Calculations on sphalerite (ZnS) with DFT (LDA) yield a unit cell volume of 149.6 Å³ and a number of atoms in the cell of 8.

Calculations on Zr₄C₃Si (P6₃/mmc) with DFT (r2SCAN) yield a unit cell volume (Z = 2) of 234.9 Å³.

Calculations on Cs₂HgF₅ (P4/mmm) with r2SCAN+SOC yield a unit cell volume (8 atoms) of 186.8 Å³.

With DFT (PBEsol), we obtain for CsYIn₂Br₃Cl₃ (P1) a unit cell volume (Z = 1) of 360.9 Å³ and a volume per atom of 36.09 Å³.

Calculations on Na₂TiMoO₆ (R3) with DFT (PBE) yield a unit cell volume (hexagonal axes) of 354.6 Å³ and a number of formula units Z of 3.

Calculations on TaMo₂ (Cmcm) with EAM (force field) yield a unit cell volume (Z = 4) of 195.8 Å³.

With r2SCAN+rVV10, we obtain for CaPb (P4/mmm) a unit cell volume (2 atoms) of 57.78 Å³ and a volume per atom of 28.89 Å³.

Calculations on CuAu-ordered Ga2AsSb (P-4m2) with MACE-MPA-0 (machine-learned potential) yield a unit cell volume of 106.8 Å³ and a number of formula units Z of 1.

With DFT (PBEsol), we obtain for Sr₂Mg₃Ga (R3̄m) a unit cell volume (hexagonal axes, Z = 3) of 499.9 Å³.

With CHGNet 0.3.0 (machine-learned potential), we obtain for In3Al5Sb8 (Cm) a unit cell volume of 1034 Å³ and a number of formula units Z of 2.

Calculations on LaIrAl₅ (P4/mmm) with DFT (r2SCAN) yield a unit cell volume of 135.4 Å³ and a number of formula units Z of 1.

With vdW-DF2, we obtain for Sc2Ni2Ga (Immm) a unit cell volume (10 atoms) of 169.6 Å³.

With DFT (r2SCAN), we obtain for Ti₂V₃C₄ (C2/m) a unit cell volume (18 atoms) of 186.1 Å³.

With DFT (r2SCAN), we obtain for A-type Eu₂O₃ a unit cell volume of 71.62 Å³ and a number of formula units Z of 1.

With r2SCAN+rVV10, we obtain for NbRuWTe₆ (P2₁) a unit cell volume (Z = 4) of 970.9 Å³.

With DFT (PBE), we obtain for y-Y₂Si₂O₇ a unit cell volume (Z = 2) of 290.1 Å³ and a volume per atom of 13.19 Å³.

With DFT (PBEsol), we obtain for Zr₂GeSi₃N₈ (Pm) a unit cell volume of 178.3 Å³ and a number of formula units Z of 1.

With DFT (r2SCAN), we obtain for Cu2ZnGe2 (P-3m1) a unit cell volume of 165.1 Å³ and a number of atoms in the cell of 10.

Calculations on TiSnSSe₃ (Cm) with r2SCAN+D3(BJ) yield a unit cell volume (12 atoms) of 286.5 Å³.

Calculations on Be₂(PO₄)I (R3̄) with DFT (r2SCAN) yield a unit cell volume (hexagonal axes) of 754.6 Å³ and a number of atoms in the cell of 48.

With DFT (r2SCAN), we obtain for Tl2HfBr2I4 (C2/m) a unit cell volume of 691.4 Å³ and a number of formula units Z of 2.

With DFT (r2SCAN), we obtain for Nb₃Ga₂C (P4₁32) a unit cell volume of 351.6 Å³ and a number of atoms in the cell of 24.

With DFT (PBE), we obtain for BiTi₂SbO₆ (Cm) a unit cell volume (Z = 2) of 281.0 Å³.

Calculations on TlYSn₂Cl₈ (P1̄) with r2SCAN+rVV10 yield a unit cell volume (12 atoms) of 358.1 Å³.

With hybrid DFT (HSE06), we obtain for IrPt₂ (C2/m) a unit cell volume of 88.44 Å³, a number of atoms in the cell of 6 and a volume per atom of 14.74 Å³.

With DFT (r2SCAN), we obtain for NbNi₆Zn (P4/mmm) a unit cell volume (8 atoms) of 91.84 Å³.

Calculations on VAs (I41md) with DFT (r2SCAN) yield a unit cell volume (Z = 4) of 119.8 Å³.

Calculations on PtN₂O₂ (R3̄m) with BEEF-vdW yield a unit cell volume (hexagonal axes, Z = 3) of 225.8 Å³.

With DFT (r2SCAN), we obtain for Y₂BC₂ (I4/mmm) a unit cell volume (10 atoms) of 144.6 Å³.

Calculations on Ca3GeO (Imma) with MACE-MPA-0 (machine-learned potential) yield a unit cell volume (Z = 4) of 434.6 Å³.

Calculations on SrAg₂GeS₄ (I222) with DFT (r2SCAN) yield a unit cell volume (Z = 2) of 361.9 Å³.

With r2SCAN+rVV10, we obtain for C₁₀H₈CaO₁₁Zn (P2/c) a unit cell volume of 596.4 Å³ and a number of atoms in the cell of 62.